Computed values

When rhombohedral NpYLi2O6 (R-3) is calculated with r2SCAN, the Li–O nearest-neighbor distance is 1.97 angstrom, the Np–O nearest-neighbor distance is 2.01 angstrom and the Y–O nearest-neighbor distance is 2.27 angstrom.
When K3YPu2Se6 (C2/m) is calculated with r2SCAN+rVV10, the Y–Se nearest-neighbor distance is 2.89 angstrom, the Pu–Se nearest-neighbor distance is 2.94 angstrom and the K–Se nearest-neighbor distance is 3.27 angstrom.
We ran r2SCAN+rVV10 on Ba2CuGe (R3m) and found that its Cu–Ge nearest-neighbor distance is 2.57 angstrom, its Ba–Cu nearest-neighbor distance is 3.31 angstrom and its Ba–Ge nearest-neighbor distance is 3.31 angstrom.
When Sr2Cu4InGa3 (P-4m2) is calculated with r2SCAN, the Cu–Ga nearest-neighbor distance is 2.46 angstrom, the Cu–In nearest-neighbor distance is 2.63 angstrom and the Sr–Cu nearest-neighbor distance is 3.30 angstrom.
When tetragonal MgAg6S4 (P4_2/nmc) is calculated with r2SCAN, the Ag–S nearest-neighbor distance is 2.36 angstrom and the Mg–S nearest-neighbor distance is 2.41 angstrom.
When orthorhombic Ir2SrSi2 (Fddd) is calculated with r2SCAN, the Ir–Si nearest-neighbor distance is 2.33 angstrom and the Sr–Si nearest-neighbor distance is 3.20 angstrom.
When ScNb2O6 (P21/c) is calculated with r2SCAN, the Nb–O nearest-neighbor distance is 1.92 angstrom and the Sc–O nearest-neighbor distance is 2.08 angstrom.
We ran r2SCAN on Cr5B2As (I4/mcm) and found that its nearest-neighbour B–B distance is 1.89 angstrom, its Cr–B nearest-neighbor distance is 2.18 angstrom and its Cr–As nearest-neighbor distance is 2.47 angstrom.